monoclinic Pb4(BO3)2(SO4) (P21/c) by rev-vdW-DF2 → unit cell volume 1004 Å³, number of formula units Z 4
rhombohedral AgAl3 (R-3m) by PET-OMAD-S (machine-learned potential) → unit-cell volume (hexagonal axes, Z = 3) 194.1 Å³